Crystal  Symmetry  Method  Remark  Result
FeCl₂  P4₂/mnm, #136  MACE-MPA-0 (machine-learned potential)  not the ground state  unit cell volume (6 atoms) 133.8 Å³; volume per atom 22.30 Å³
Al₃Ga₂PSb₃As  C2, #5  r²SCAN  -  unit cell volume (40 atoms) 1039 Å³
Ta6TeSe2  C2/m  r2SCAN+D4  -  unit cell volume (Z = 4) 732.2 Å³
SiGe  P6₃/mmc, #194  r²SCAN  -  unit cell volume 71.39 Å³; number of atoms in the cell 4
BaSrTi2O6  R3m  rigid-ion Morse (force field)  doubtful  unit cell volume (hexagonal axes, 30 atoms) 373.9 Å³
GaCsF₄  P4/mmm, #123  r²SCAN  -  unit cell volume (Z = 1) 97.14 Å³
KRbP₆  P4/mcc, #124  HSE  -  unit cell volume 537.4 Å³; number of formula units Z 2; volume per atom 33.59 Å³
Ir₂HfY  P4/mmm, #123  r2SCAN+SOC  -  unit cell volume 74.73 Å³; number of formula units Z 1; volume per atom 18.68 Å³